Calculated properties

Within GGA-PBE, 2H-ZnS is found to have a conventional cell volume (Z = 2) of 80.81 Å³.
TaNb<sub>2</sub>AsP<sub>2</sub> (Cm) was studied in r²SCAN, where its unit cell volume (Z = 4) equals 394.3 Å³.
Within r²SCAN, LaHfFe2 (Pmmn) is found to have a volume of the conventional unit cell (8 atoms) of 164.6 Å³ and a volume per atom of 20.57 Å³.
Within r²SCAN, K2AgNbO4 (Amm2) is found to have a volume of the conventional unit cell (Z = 4) of 540.2 Å³ and a volume per atom of 16.88 Å³.
Within r2SCAN+U, orthorhombic GdNiO<sub>3</sub> is found to have a unit cell volume of 217.0 Å³, a number of atoms in the cell of 20 and a volume per atom of 10.85 Å³.
krutaite (CuSe<sub>2</sub>) was studied in r²SCAN, where its unit cell volume equals 230.6 Å³, its number of formula units Z equals 4 and its volume per atom equals 19.22 Å³.
Rb<sub>2</sub>KZnBr<sub>5</sub> (I4/mcm) was studied in r2SCAN+rVV10, where its unit cell volume equals 1194 Å³, its number of formula units Z equals 4 and its volume per atom equals 33.17 Å³.
Within r²SCAN, Lu<sub>15</sub>W<sub>8</sub>TcO<sub>48</sub> (P1) is found to have a unit cell volume of 854.6 Å³ and a number of atoms in the cell of 72.
Within r²SCAN, SrTaSO<sub>7</sub> (P-1) is found to have a volume of the unit cell (80 atoms) of 1081 Å³.
MgAl<sub>2</sub>S<sub>4</sub> (I-42m) was studied in LDA, where its unit-cell volume (Z = 2) equals 290.7 Å³.
AgNaIn<sub>2</sub>S<sub>4</sub> (I-42m) was studied in OFR2, where its volume of the conventional unit cell (16 atoms) equals 399.2 Å³ and its volume per atom equals 24.95 Å³.
Cs2KScI6 (#225) was studied in r²SCAN, where its cell volume (40 atoms) equals 1920 Å³.
Within r²SCAN, ZrAsTe (Immm) is found to have a cell volume V (12 atoms) of 289.7 Å³.
Within SOGGA, Nb3MoCo3 (P6mm) is found to have a cell volume (7 atoms) of 95.84 Å³ and a volume per atom of 13.69 Å³.
Within GGA-PBEsol, NiGa (R-3m) is found to have a conventional cell volume (hexagonal axes, 6 atoms) of 71.16 Å³.
CaC2 (I4/mmm) was studied in HSE06+D3, where its conventional cell volume (Z = 2) equals 92.40 Å³.